{"compound": "ZnZr2", "space_group": "I4/mmm", "method": "r2SCAN", "unit cell volume (6 atoms) [Å³]": 122.5}
{"compound": "ordered Mg0.4Cd0.4Zn0.2Se", "space_group": "Imm2, no. 44", "method": "SevenNet-0 (machine-learned potential)", "unit-cell volume [Å³]": 548.4, "number of atoms in the cell": 20, "volume per atom [Å³]": 27.42}